Crystal & Symmetry & Case & Functional & Surface ionization energy [eV] \\
\hline
Co$_2$(OH)$_3$Cl(31-1) slab & C2/m, #12 & OHCl termination above 2 Co, from the bulk band edges & HSE & 7.35 \\
cubic SrGeO$_3$(211) slab & - & half a layer of O termination above SrGeO, from the bulk band edges & r²SCAN & 6.64 \\